Calculated properties

Ga₂SiTe (No. 122), temperature: 300; derived from AMSET without the carriers' screening of phonons (r²SCAN's bands fitted to HSE06's, with spin-orbit coupling), and from the phonons' Boltzmann equation (r²SCAN+rVV10); dimensionless figure of merit at 600 K, optimized over hole concentration, with the phonon thermal conductivity scaled from 300 K: 0.25